{"formula": "Cu2CdGeS2Te2", "sg": "Fmm2", "xc": "HSE", "largest Cd–ligand distance in the first coordination shell [Å]": 2.786}